First-principles data

Within r2SCAN+U, Fe4O5F3 [#2] is found to have an other spins edge below the valence band top of 0.12 eV and an other spins edge above the conduction band bottom of 1.26 eV.